Computed values

## V4SiTe4 (Pbam)
r²SCAN+rVV10 results
elastic constant C11: 37.1 GPa
elastic constant C12: 11.9 GPa
elastic constant C13: 8.7 GPa
elastic constant C22: 34.4 GPa
elastic constant C23: 3.4 GPa
elastic constant C33: 174 GPa

## Sn4Ag3Ca2 (Fmmm)
DFT (r2SCAN) results
imaginary part of the interband dielectric function at 3 eV: 9.0
imaginary part of the interband dielectric function at 5 eV: 5.2

## Ba(C6H4O2N)(NO3) (P-1)
derived from diffusion Monte Carlo on cohesion (with LDA's fixed nodes) and from the RPA on formation and cohesion (on r²SCAN's orbitals) results
amount by which the random phase approximation underestimates the cohesive energy: 0.26 eV atom⁻¹

## trigonal SiO2(10-10)/orthorhombic SrCO3(101) junction
r²SCAN+rVV10 results
interfacial work of separation: 1.85 J/m^2
minimum atom–atom distance between film and substrate: 1.70 angstrom
interface dipole: 3.54 eV

## chromium monogermanide(1 1 1) surface (P213), outermost layer half a plane of Ge, subsurface 3 Cr
DFT (r2SCAN) results
workfunction: 4.2 eV

## Zn15Ni2Ca2 (R-3m)
DFT (r2SCAN) results
Fermi-level DOS projected onto Ca 3d orbitals (per eV per Ca atom): 0.54
Fermi-level DOS projected onto Ni 3d orbitals (per eV per Ni atom): 0.56
Fermi-level DOS projected onto Zn 3d orbitals (per eV per Zn atom): 0.007

## RhMg2H5 (P4/nmm)
r²SCAN shifted to the HSE06 gap results
calculated excess of the optical onset over the energy gap: 1.23 eV
threshold energy for direct absorption of 10 per micrometer: 2.63 eV
direct-transition absorption coefficient α(589 nm): 0.00 per μm
η_max of an ideal 0.5 μm thick solar cell (direct transitions only): 5.2 %

## amorphous Si0.7Ga0.3O1.85 on GaN
DFT (r2SCAN) results
remark: a learned potential made the glass
insulator density: 2.716 g/cm3
electronic contribution to the insulator's dielectric constant: 2.291

## TiFe2Al (P4/mmm), -1.5% biaxial strain in the (100) plane
EAM (force field) results
minimum optical phonon frequency ω_min at the Γ point (imaginary modes negative): 171.4 1/cm

## NaSr3TaO6 (R-3c)
DFT (r2SCAN) results
bulk elastic modulus: 102 GPa

## Ni3ZrSi2 (P6/mmm)
DFT (r2SCAN) results
Drude plasma frequency: 3.97 eV
Fermi velocity vF (rms): 4.86 ×10⁵ m/s
interconnect figure of merit ρλ: 16.1 ×10⁻¹⁶ Ω m²
smallest principal plasma frequency: 2.89 eV
largest intraband plasma frequency: 5.54 eV
ρλ along the most favorable axis: 8.55 ×10⁻¹⁶ Ω m²

## VTeSe (P-1)
r²SCAN+rVV10 results
Fermi-level DOS projected onto V 3d orbitals (per eV per V atom): 0.65
Fermi-level DOS projected onto Te 5s orbitals (per eV per Te atom): 0.004
Fermi-level DOS projected onto Te 5p orbitals (per eV per Te atom): 0.13
Fermi-level DOS projected onto Se 4p orbitals (per eV per Se atom): 0.15

## Pd2SnBi2 (P21/m)
r²SCAN+rVV10 results
calculated density: 10.99 g/cm3
energy relative to the most stable decomposition products: 20 meV/atom
energy of cohesion: 3.82 eV atom⁻¹
D(EF): 0.34 per eV per atom

## Cmcm LaRh(010) on F-43m CdS(100), fit 2
r²SCAN+rVV10 results
minimum atom–atom distance between film and substrate: 2.40 angstrom
interface dipole: -2.69 eV

## NaRbSeO4 (I-4)
DD-r²SCANH results
calculated minimum vertical band gap: 9.069 eV

## glassy Al3NO3, P_Al
hybrid DFT (HSE06) results
remark: this method missed its lab check in oxides; a learned potential made the glass
spread (1σ) across sites of the vertical defect level above Ev for charge +1 to +2: 0.57 eV
spread (1σ) across sites of the vertical defect level above Ev for charge +1 to 0: 0.53 eV
spread (1σ) across sites of the vertical defect level above Ev for charge 0 to +1: 0.39 eV
spread (1σ) across sites of the vertical defect level above Ev for charge -1 to 0: 0.64 eV

## glassy Al2SiO5, W_Al, arithmetic mean over sites
hybrid DFT (HSE06) results
remark: this method missed its lab check; a learned potential made the glass; HSE06 spreads holes too much in silica; often inside a band
vertical transition level (0 → -1) relative to the valence band maximum: 6.15 eV
vertical transition level (0 → -1), depth below the conduction band minimum: -0.42 eV

## Al5W (P6322)
WC results
DOS near EF (about ±0.4 eV): 0.187 states/eV per atom

## K5Na(S2O6)2Cl2 (P4/mnc)
DFT (r2SCAN) results
band-gap shift per unit pressure: 101 meV/GPa
calculated dE_g/d ln V: -2.32 eV
calculated volume deformation potential of the minimum direct band gap: -2.41 eV
bulk modulus B: 22.9 GPa

## Fm-3m TbN(100) on I4/mmm La2O2Te(103)
r²SCAN+rVV10 with HSE06 band edges results
remark: 4f levels left out
band offset VBM(TbN) − VBM(La2O2Te): 0.111 eV
band offset CBM(TbN) − CBM(La2O2Te): -1.78 eV

## CsPO2S (P21/c)
hybrid DFT (HSE06) results
calculated band gap: 5.6 eV

## tin(II) hydroxide chloride (C2/m)
r²SCAN+rVV10 results
n-type DOS effective mass: 0.69 m0
effective conduction band density of states (300 K): 1.4e+19 cm⁻³
energy of the next conduction band above the lowest one: 0.29 eV
hole effective mass: 1.2 m0
effective hole mass for density of states calculations: 3.5 m0
valence-band effective DOS at 300 K: 1.7e+20 cm⁻³

## Y6Ca13F43 (R3)
DFT (r2SCAN) results
electron population outside the atomic regions per formula unit: 0.04

## Zr2Y3CaN6 (C2/m)
DFT (r2SCAN) results
G: 137 GPa
Young modulus: 329 GPa
Poisson coefficient: 0.20
calculated density: 5.83 g/cm3
bulk modulus B: 184 GPa
universal anisotropy factor AU: 0.01

## VPtPdCu (F-43m)
PBEsol+DMFT results
highest long-lived on-site d-electron moment in the paramagnetic (PM) phase: 1.063 μ_B
maximum instantaneous local moment of a d shell: 2.134 μ_B
quasiparticle mass enhancement: 1.675

## PtCa2O4 (Pbam), electrons in the conduction band
r²SCAN + SOC results
highest power factor normalised by the relaxation time at 300 K: 20 ×10¹⁰ W/(m K² s)
highest power factor normalised by the relaxation time at 600 K: 38 ×10¹⁰ W/(m K² s)
highest power factor normalised by the relaxation time at 900 K: 48 ×10¹⁰ W/(m K² s)

## Y6Bi3SbTe2 (C2/m)
r²SCAN+rVV10 results
G: 38.4 GPa
Young modulus: 95.9 GPa
Poisson coefficient: 0.25
calculated density: 7.05 g/cm3
bulk modulus B: 63.6 GPa
universal anisotropy factor AU: 1.3

## PdNiRb2Cs2Se4 (Pmm2)
hybrid DFT (HSE06) results
average volume per atom: 31 Å³/atom

## CdBa2F6 (I4/mmm)
hybrid DFT (HSE06) results
calculated minimum vertical band gap: 7.076 eV

## AsSeCl (C2/m), P = 3 GPa
r²SCAN+D3(BJ) results
calculated band gap: 1.0 eV

## Eu3Bi2S4F4 (I4/mmm), (103) surface, ending in S (out of SF) over Bi, F (out of SF) and Eu
r²SCAN+rVV10 results
local magnetic moment of the topmost Eu atoms: 6.60 μ_B

## Ru2PtCo2Mn3 (Fmm2)
DFT (PBEsol) results
remark: not the ground state
DOS near EF (about ±0.4 eV): 1.211 states/eV per atom
largest atomic spin magnetic moment: 2.244 μ_B